First-principles data

Ag5IF4 (#12) was studied in r²SCAN, where its cell volume V equals 331.0 Å³, its number of atoms in the cell equals 20 and its volume per atom equals 16.55 Å³.